{"formula": "A-type Dy2O3", "xc": "DFT-r2SCAN", "specific heat at constant volume at 298 K [J/g·K]": 0.272}
{"formula": "ScIn(BO3)2", "sg": "R-3", "xc": "DFT-r2SCAN", "specific heat at constant volume at 298 K [J/g·K]": 0.565}
{"formula": "ZnSiAsP", "sg": "I212121", "xc": "DFT-r2SCAN", "specific heat at constant volume at 298 K [J/g·K]": 0.434}
{"formula": "TaRhSn", "sg": "F-43m, No. 216", "xc": "DFT-r2SCAN", "specific heat at constant volume at 298 K [J/g·K]": 0.176}
{"formula": "Mg2AlTaN4", "sg": "Pmn21, No. 31", "xc": "DFT-r2SCAN", "specific heat at constant volume at 298 K [J/g·K]": 0.436}
{"formula": "AlRhF6", "sg": "R-3", "xc": "DFT-r2SCAN", "specific heat at constant volume at 298 K [J/g·K]": 0.626}
{"formula": "MgSeO4", "sg": "Pnma, No. 62", "xc": "DFT-r2SCAN", "specific heat at constant volume at 298 K [J/g·K]": 0.634}
{"formula": "CsRbZnBr4", "sg": "P21/m", "xc": "r²SCAN+rVV10", "specific heat at constant volume at 298 K [J/g·K]": 0.283}
{"formula": "TmNbO4", "sg": "C2/c, No. 15", "xc": "DFT-r2SCAN", "specific heat at constant volume at 298 K [J/g·K]": 0.347}
{"formula": "HfO2", "sg": "Pmn21, No. 31", "xc": "DFT-r2SCAN", "specific heat at constant volume at 298 K [J/g·K]": 0.268}
{"formula": "MgZn3S4", "sg": "P-43m, No. 215", "xc": "DFT-r2SCAN", "specific heat at constant volume at 298 K [J/g·K]": 0.512}
{"formula": "CoPO4", "sg": "C2221, No. 20", "xc": "r²SCAN+U", "specific heat at constant volume at 298 K [J/g·K]": 0.640}